* CaGd2N2 [P4/nmm, tetragonal]: r2SCAN largest local moment 6.96 Bohr magnetons, magnetization 1.74 T, absolute spin polarisation at the Fermi level 39 %, energy gain of the FM state over the most stable alternative spin configuration 12 meV per magnetic atom
* LiVAs [Pnma, orthorhombic]: r2SCAN largest local moment 2.18 Bohr magnetons, magnetization 0.00 T, absolute spin polarisation at the Fermi level 0.0 %, energy gain of the FM state over the most stable alternative spin configuration -83.3 meV per magnetic atom
* Fe(OH)F2 [I4122]: r2SCAN+U largest local moment 4.07 Bohr magnetons, magnetization 0.00 T, energy gain of the FM state over the most stable alternative spin configuration -106 meV per magnetic atom
* Ti5Se8 [C2/m, monoclinic]: r2SCAN+D4 (remark: the magnetic order is undecided) largest local moment 0.50 Bohr magnetons, magnetization 0.00 T, absolute spin polarisation at the Fermi level 0.0 %, energy gain of the FM state over the most stable alternative spin configuration -3 meV per magnetic atom